DFT results

[r2SCAN+rVV10] Hg3As2Br2 (P-1): cell volume V (7 atoms) = 192.2 Å³, volume per atom = 27.45 Å³
[PET-MAD-S 1.6 (machine-learned potential)] PbGe3O8 (P2/m): cell volume V = 125.3 Å³, number of atoms in the cell = 12
[B3LYP] demicheleite-(Br) (BiSBr) (Pnma) (remark: it relaxed far from the starting structure): cell volume V = 447.1 Å³, number of atoms in the cell = 12
[DFT-r2SCAN] ZrTaMn2Ni4Sb4 (I-4): cell volume V (24 atoms) = 431.5 Å³
[DFT-HSE06] BaSrZn2Sn2 (P-3m1): cell volume V = 180.8 Å³, number of formula units Z = 1
[r2SCAN+rVV10] Cr2Sn2S5 (C2/m): cell volume V (36 atoms) = 823.7 Å³
[DFT-r2SCAN] Ta2RhZn (P4/mmm): cell volume V (Z = 3) = 190.2 Å³
[optB86b-vdW] NaB15 (Imma): cell volume V = 506.9 Å³, number of formula units Z = 4
[rVV10] NbO2F (Cc): cell volume V (16 atoms) = 233.3 Å³, volume per atom = 14.58 Å³
[DFT-r2SCAN] Hg3Sn2Se2Te3 (R3m): cell volume V (hexagonal axes, Z = 3) = 834.3 Å³
[r2SCAN+rVV10] Sr3NdGe4O12 (P4/mmm): cell volume V = 226.2 Å³, number of atoms in the cell = 20
[N12] RhCu7 (P4/mmm): cell volume V = 95.22 Å³, number of formula units Z = 1
[DFT-r2SCAN] RbAlSi2O6 (P21): cell volume V = 310.0 Å³, number of formula units Z = 2
[DFT (LDA)] ScAlN2 (P4/mmm): cell volume V = 38.84 Å³, number of formula units Z = 1
[DFT-r2SCAN] Sc6MnRu5 (Immm): cell volume V (Z = 2) = 399.8 Å³
[r2SCAN+SOC] TaAl6 (I4/mmm): cell volume V (Z = 2) = 226.1 Å³, volume per atom = 16.15 Å³